Simulation summary

| Formula | Space group | Functional | Result |
|---|---|---|---|
| CrIrPt | I4mm, tetragonal | r2SCAN+SOC | orbital moments (spins along [1 −1 0], Cr) 0.092 μB; orbital moments (spins along [1 −1 0], Pt) 0.004 μB; orbital moments (spins along [110], Cr) 0.086 μB; orbital moments (spins along [110], Pt) 0.017 μB |
| Co2Ga3 | P-3m1, trigonal | r2SCAN+SOC | orbital moments (spins along c, Co) 0.042 μB; orbital moments (spins along a, Co) 0.045 μB |
| Co3Pt | Pmmn, orthorhombic | r2SCAN+SOC | orbital moments (spins along c, Pt) 0.083 μB |
| CsMnBi | P4/nmm, tetragonal | r2SCAN+SOC | orbital moments (spins along a, Mn) 0.048 μB |
| V2O2(CN2) | P-3m1 | r2SCAN+SOC | orbital moments (spins along c, V) -0.024 μB; orbital moments (spins along a, V) -0.030 μB |
| Fr2TlCrF6 | Fm-3m, cubic | r2SCAN+SOC | orbital moments (spins along a, Cr) -0.028 μB |
| Ta8Mn | I4/mmm, tetragonal | r2SCAN+SOC | orbital moments (spins along c, Mn) -0.058 μB |
| NaZnF4 | P21/c, monoclinic | r2SCAN+SOC | orbital moments (spins along [1 0 0.12], Zn) 0.010 μB; orbital moments (spins along b, Zn) 0.020 μB |
| LiHgZn2F8 | Cmmm, orthorhombic | r2SCAN+SOC | orbital moments (spins along c, Hg) 0.061 μB; orbital moments (spins along a, Hg) 0.074 μB |
| Sc6Co5Pd | Cmmm | r2SCAN+SOC | orbital moments (spins along b, Pd) 0.014 μB; orbital moments (spins along a, Pd) 0.013 μB |
| ScNiRu2C | P4/mmm, tetragonal | r2SCAN+SOC | orbital moments (spins along c, Sc) -0.002 μB; orbital moments (spins along a, Sc) -0.001 μB |
| MgMnCo2C | P4/mmm | r2SCAN+SOC | orbital moments (spins along [1 −1 0], Co) 0.057 μB |
| Y2Fe3Ir2B4 | Fmmm, orthorhombic | r2SCAN+SOC | orbital moments (spins along a, Ir) 0.009 μB |
| Ti4FeRu | Amm2 | r2SCAN+SOC | orbital moments (spins along b, Ru) 0.003 μB; orbital moments (spins along c, Ru) 0.003 μB |
| CrRh2Ir | P4/mmm, tetragonal | r2SCAN+SOC | orbital moments (spins along c, Cr) 0.045 μB |
| Y4CoCu3 | P4/mmm, tetragonal | r2SCAN+SOC | orbital moments (spins along c, Co) 0.054 μB; orbital moments (spins along a, Co) 0.056 μB |
| TiVMn | Imma | r2SCAN+SOC | orbital moments (spins along a, Ti) -0.008 μB; orbital moments (spins along a, V) -0.013 μB; orbital moments (spins along b, V) -0.011 μB |
| CrSnGeO6 | P42nm, tetragonal | r2SCAN+SOC | orbital moments (spins along c, Cr) -0.027 μB; orbital moments (spins along a, Cr) -0.032 μB |
| VCrP2 | Pmc21, orthorhombic | r2SCAN+SOC | orbital moments (spins along c, V) -0.019 μB; orbital moments (spins along a, V) -0.014 μB |
| Nb4Co2C | Fd-3m, cubic | r2SCAN+SOC | orbital moments (spins along a, Co) 0.091 μB |
| VFeNi2 | P4/mmm, tetragonal | r2SCAN+SOC | orbital moments (spins along c, V) -0.022 μB; orbital moments (spins along a, V) -0.010 μB; orbital moments (spins along a, Ni) 0.014 μB |
| Mn2TaGa | Fm-3m, cubic | r2SCAN+SOC | orbital moments (spins along a, Mn) -0.017 μB; orbital moments (spins along a, Ta) -0.054 μB |
| La2Ru3Al | P63/mmc | r2SCAN+SOC | orbital moments (spins along c, La) -0.002 μB |
| TaFe6P4 | P-6m2, hexagonal | r2SCAN+SOC | orbital moments (spins along a, Ta) -0.015 μB |
| Fe14CoZn | Cmmm, orthorhombic | r2SCAN+SOC | orbital moments (spins along c, Co) 0.064 μB; orbital moments (spins along b, Co) 0.062 μB |
| NiPt2Ag | P4/mmm | r2SCAN+SOC | orbital moments (spins along c, Ag) -0.003 μB |
| VPdPt2 | P4/mmm, tetragonal | r2SCAN+SOC | orbital moments (spins along c, V) -0.021 μB; orbital moments (spins along c, Pt) 0.062 μB; orbital moments (spins along a, V) 0.003 μB; orbital moments (spins along a, Pt) 0.061 μB |
| CsEuCl3 | Pm-3m, cubic | r2SCAN+SOC | orbital moments (spins along a, Eu) -0.011 μB |
| Fe5Pt4Au | P4/mmm, tetragonal | r2SCAN+SOC | orbital moments (spins along c, Au) 0.027 μB; orbital moments (spins along a, Au) 0.043 μB |
| Sc5CoRh4 | P4/mmm, tetragonal | r2SCAN+SOC | orbital moments (spins along c, Co) 0.039 μB; orbital moments (spins along a, Co) 0.040 μB |
| Zr2Ta3Fe | R-3m | r2SCAN+SOC | orbital moments (spins along a, Fe) 0.018 μB |
| CoNi6Pd | P4/mmm | r2SCAN+SOC | orbital moments (spins along c, Co) 0.079 μB; orbital moments (spins along a, Co) 0.077 μB |